Computed values

r2SCAN predicts that the (106) surface of Cu6ZnFe2Ge3S12 (space group I-4) (remark: may be polar) has a surface energy of 0.61 J/m2.
r2SCAN+U gives BaCr2O4 (space group Pmmn) (at 600 K) a frequency below which heat is carried (50%) of 153 cm-1 and a frequency below which heat is carried (90%) of 294 cm-1.
r2SCAN predicts that the Gd/InGaP2(001) interface has an interface energy of -3.91 J/m².
r2SCAN predicts that ErMnSn2 (space group #55) has a net moment without 4f moments of 3.66 μB per formula unit, a magnetisation without 4f moments of 0.47 T and a spin polarisation at Fermi level percent without 4f moments of -20.